First-principles data

According to MACE-MPA-0 (machine-learned potential), Au [Fm-3m] has a conventional cell volume (4 atoms) of 72.33 Å³ and a volume per atom of 18.08 Å³. According to vdW-DF2, MoC [Cmcm] has a conventional cell volume of 99.64 Å³, a number of atoms in the cell of 8 and a volume per atom of 12.45 Å³. According to r2SCAN, RhSbTe [Pmn2₁] has a conventional cell volume of 138.9 Å³ and a number of atoms in the cell of 6. According to r2SCAN, LuYB₂O₆ [P1̄] has a conventional cell volume (Z = 3) of 320.1 Å³. According to r2SCAN, Ta2NbZn [P4/mmm] has a conventional cell volume of 67.88 Å³ and a number of formula units Z of 1. At the PBEsol level, ZrPd₃Si₂ [P6/mmm] shows a conventional cell volume of 93.86 Å³, a number of atoms in the cell of 6 and a volume per atom of 15.64 Å³. At the r2SCAN level, MnPd₂ [C2/m] shows a conventional cell volume (12 atoms) of 178.6 Å³. According to r2SCAN+rVV10, TiVO₄(NO₃) [Pbca] has a conventional cell volume (80 atoms) of 1050 Å³. According to OFR2, Nb₂Ru [I4/mcm] has a conventional cell volume (Z = 4) of 203.6 Å³. According to rigid-ion Morse (force field), SnSiO₄ [Pmn2₁] has a conventional cell volume of 121.5 Å³ and a number of atoms in the cell of 12. At the r2SCAN+rVV10 level, SmBi3S6 [P21/m] shows a conventional cell volume (20 atoms) of 479.0 Å³. At the LDA level, HfSiO₄ [P321] shows a conventional cell volume (12 atoms) of 235.9 Å³. According to r2SCAN+D3(BJ), Ir₂CuSn [Fm3̄m] has a conventional cell volume (Z = 4) of 234.4 Å³. According to r2SCAN, Sn3C [R-3m] has a conventional cell volume (hexagonal axes) of 254.5 Å³, a number of formula units Z of 3 and a volume per atom of 21.21 Å³. At the r2SCAN level, Cs2RbTlF6 [Fm-3m] shows a conventional cell volume (40 atoms) of 886.4 Å³ and a volume per atom of 22.16 Å³. According to r2SCAN, Y2SeSTe [Imm2] has a conventional cell volume (Z = 2) of 312.6 Å³. According to r2SCAN, YCo₆P₄ [P6̄m2] has a conventional cell volume (Z = 1) of 128.9 Å³. At the PBE level, rutile-type PdF2 [P42/mnm] shows a conventional cell volume of 85.44 Å³ and a number of formula units Z of 2. At the r2SCAN level, NaCaIrH₆ [I4̄m2] shows a conventional cell volume (Z = 2) of 184.9 Å³ and a volume per atom of 10.27 Å³. At the PET-OMat-S (machine-learned potential) level, Ru₃Co₂Si₅ [R3̄m] shows a conventional cell volume (hexagonal axes) of 362.5 Å³ and a number of atoms in the cell of 30. At the MACE-MPA-0 (machine-learned potential) level, HfVNb₂N₄ [Pmm2] shows a conventional cell volume of 84.04 Å³ and a number of atoms in the cell of 8. According to r2SCAN, Cs₂CaMgAg₂S₄ [C222] has a conventional cell volume (20 atoms) of 589.8 Å³. At the r2SCAN level, chalcopyrite ZnSiP₂ [I4̄2d] shows a conventional cell volume (Z = 4) of 302.4 Å³ and a volume per atom of 18.90 Å³. According to r2SCAN, FeCo₆Cu [R3̄m] has a conventional cell volume (hexagonal axes, Z = 3) of 267.1 Å³. According to r2SCAN, Ni₈Zn₂As [Immm] has a conventional cell volume (22 atoms) of 254.8 Å³. According to HSE06, K₂BaSnI₆ [R3] has a conventional cell volume (hexagonal axes, 30 atoms) of 1489 Å³. At the LDA level, YGaPb [F4̄3m] shows a conventional cell volume (12 atoms) of 305.3 Å³. According to AM05, MgAg₂SnSe₄ [I4̄2m] has a conventional cell volume of 432.7 Å³, a number of atoms in the cell of 16 and a volume per atom of 27.05 Å³. At the PBEsol level, Ni₂PdS₄ [Cmmm] shows a conventional cell volume (Z = 2) of 209.6 Å³. According to r2SCAN+rVV10, trigonal FeGa₂S₄ has a conventional cell volume (Z = 1) of 139.7 Å³. According to TM, RbKNa2Se2 [P4mm] has a conventional cell volume of 175.1 Å³, a number of formula units Z of 1 and a volume per atom of 29.18 Å³. According to MACE-MPA-0 (machine-learned potential), KAgZn₃O₄ [Cm] has a conventional cell volume of 257.6 Å³ and a number of formula units Z of 2.